| Crystal | Symmetry | System | Method | Remark | Trapping energy [eV] |
|---|---|---|---|---|---|
| BN | F-43m | small hole polaron | r²SCAN | no self-trapped carrier was found | 0.00 |